DFT results

Compound; Symmetry; Method; Volume of the unit cell [Å³]; Number of atoms in the cell; Volume per atom [Å³]
AsBa₄ClSe₂; P2/m, #10; HSE; 292.3; 8; 36.54